Calculated properties

formula  symmetry  case  functional  result
Y5Rh2In4  Pbam  (010) surface, ending in half a plane of Y over In  r2SCAN meta-GGA  outer atoms move out from slab middle (Y) -0.22 Å
HfZr5C6  C2/m  (010) surface, ending in Zr2C2 over HfZrC2  r2SCAN meta-GGA  outer atoms move out from slab middle (C) -0.09 Å; outer atoms move out from slab middle (Zr) -0.14 Å
Rh4Mg  I4/m, No. 87  (110) surface, terminated by half a plane of Mg, with Rh beneath  r2SCAN meta-GGA  outer atoms move out from slab middle (Mg) -0.06 Å
MoTi4C4  I4/m, No. 87  (001) surface, MoTi4C4-terminated, with MoTi4C4 beneath  r2SCAN meta-GGA  outer atoms move out from slab middle (Mo) -0.18 Å; outer atoms move out from slab middle (C) 0.06 Å; outer atoms move out from slab middle (Ti) -0.09 Å
Ca5Si4  C2/m  (100) surface, ending in Ca over CaSi  r2SCAN meta-GGA  outer atoms move out from slab middle (Ca) -0.11 Å
SnI2  C2/m, No. 12  (001) surface, terminated by half a plane of Sn, with I beneath  r2SCAN+rVV10  outer atoms move out from slab middle (Sn) -0.20 Å
KSbS2  C2/c, No. 15  (010) surface, K-terminated, with Sb beneath  r2SCAN+rVV10  outer atoms move out from slab middle (K) -0.01 Å
Mg(BF4)F  C2/c  (110) surface, ending in half a plane of F over B, half a plane of F and 2 F  r2SCAN meta-GGA  outer atoms move out from slab middle (F) 0.01 Å
SiC  P63mc, No. 186  (10-10) surface, terminated by SiC (out of Si5C5), with Si4C4 (out of Si5C5) and Si6C6 beneath  r2SCAN meta-GGA  outer atoms move out from slab middle (Si) -0.20 Å; outer atoms move out from slab middle (C) -0.16 Å
Al(OH)2I·2H2O  C2/c, No. 15  (010) surface, terminated by 2 H, with 2 O beneath  r2SCAN+rVV10  outer atoms move out from slab middle (H) -0.26 Å
YCsP2O7  P21/c, No. 14  (010) surface, O-terminated, with O beneath  r2SCAN meta-GGA  outer atoms move out from slab middle (O) 0.11 Å
ZnMo2Ti6  C2/m, No. 12  (010) surface, ZnMo2Ti6-terminated, with ZnMo2Ti6 beneath  r2SCAN meta-GGA  outer atoms move out from slab middle (Mo) -0.12 Å; outer atoms move out from slab middle (Zn) -0.23 Å